Simulation summary

crystal  symmetry  functional  E_f [eV per atom]
tetragonal Be1 Cd1 Se2  P4₁2₁2  r2SCAN+rVV10  -0.8